Simulation summary

Task: estimate the DFT (r2SCAN) result for Na2Am(CO3)(PO4) (space group P21/m).
Answer: site-resolved magnetic moment (Am) 5.51 μ_B

Q: What does DFT (r2SCAN) give for the V-W-Mo-Ru compound VWMoRu (space group No. 216)?
A: The site-resolved magnetic moment (V) is 0.55 μ_B, the site-resolved magnetic moment (W) is 0.08 μ_B, the site-resolved magnetic moment (Mo) is -0.14 μ_B and the site-resolved magnetic moment (Ru) is -0.03 μ_B.